According to r2SCAN+rVV10, Cs$_{2}$AgBSe$_{4}$ (C2) has a density of 4.50 g/cm³ and a cohesive energy of 3.44 eV/atom. At the r2SCAN+rVV10 level, La(CN$_{2}$)I (P2$_{1}$/m) shows a density of 4.35 g/cm³, an energy above competing phases of 45 meV/atom and a cohesive energy of 5.72 eV/atom.